Computed values

r2SCAN+rVV10 predicts that AgTcCl6 (space group Pc) has a magnetic moment of 0.00 μB/formula unit.
r2SCAN predicts that Cu5Si3 (space group Cmcm) has a magnetic moment of 0.00 μB/formula unit.